Calculations on BaBiAsO6 (space group P312) with AM05 yield a calculated band gap of 1.80 eV. Calculations on Lu3CuO6 (space group P-1, #2) with r2SCAN+U+rVV10 yield a volume of 12.1 Å³ per atom.